Ca4CoO5 [R-3m] | r²SCAN+U+rVV10 | unit-cell volume (hexagonal axes, 60 atoms) 763.8 Å³
NiAs-type NiTe [P63/mmc] | RPBE | volume of the unit cell (Z = 2) 75.77 Å³
YbAu₂ [P6/mmm, hexagonal] | OFR2 | conventional cell volume (Z = 1) 62.01 Å³
Co4TiGe [P-6m2] | MACE-MPA-0 (machine-learned potential) | unit cell volume 71.53 Å³ | number of atoms in the cell 6
SrAg₂GeS₄ [Pmn2₁, orthorhombic] | PET-OMat-S+D3(BJ) (machine-learned potential) (remark: doubtful: it relaxed to a cell whose proportions differ from the given one's by over 8%) | cell volume V 371.9 Å³ | number of atoms in the cell 16 | volume per atom 23.24 Å³
Hf4AlC2 [Cmcm] | r2SCAN | volume of the unit cell (28 atoms) 446.6 Å³
BaCoSO [Cmcm, orthorhombic] | PBEsol | unit cell volume (16 atoms) 293.0 Å³
ordered Ga₀.₅Al₀.₅Sb [P4̄m2, tetragonal] | HSE06 | unit cell volume 116.5 Å³ | number of atoms in the cell 4
Hf₆WO₆N₆ [R3̄, rhombohedral] | r2SCAN | unit cell volume (hexagonal axes) 662.3 Å³ | number of atoms in the cell 57
Cd₆HfO₈ [Fm3̄m, cubic] | r2SCAN | conventional cell volume (60 atoms) 827.3 Å³
kyawthuite (BiSbO4) [C2/c] | RPBE | conventional cell volume (Z = 4) 347.0 Å³
hexagonal MoTe₂ | rev-vdW-DF2 | conventional cell volume 152.1 Å³ | number of atoms in the cell 6